* orthorhombic Na2O7W2 [Cmc21]: DFT-r2SCAN electron–LO-phonon coupling constant αe 5.03, e⁻ polaron binding energy 335 meV, average LO phonon energy 65 meV
* orthorhombic HgO4U [Cmmm]: r2SCAN+rVV10 average volume per atom 15.1 Å³ per atom
* orthorhombic LaNi4Sn [Cmmm]: DFT-r2SCAN shear elastic modulus 52.7 GPa, E 139 GPa, negative ratio of transverse to axial strain 0.32, density ρ 8.60 g/cc, bulk modulus (K) 132 GPa, universal elastic anisotropy (AU) 0.70
* argutite (GeO2): vdW-DF3-opt2, Reuss's bound, as under hydrostatic pressure bulk modulus B 215 GPa; vs experimental value: bulk modulus = 265 GPa (rutile type, K' fixed at 4, high-pressure X-ray diffraction)
* tetragonal FeHfNiSc [P4mm]: DFT-r2SCAN average volume per atom 15.6 Å³ per atom
* orthorhombic PdSe2: r2SCAN+D4 maximum phonon frequency at Γ with the non-analytical term correction 268 1/cm
* Sr2Ca6Ir [Fm-3m]: PBEsol + SOC energy below which phonons contribute half of the electrical resistivity at 77 K 7.0 meV
* rocksalt InTe, +3% shear strain between [001] and [110]: DFT-PBEsol lowest q = 0 optical phonon frequency ν_opt (minus sign if imaginary) 88.63 1/cm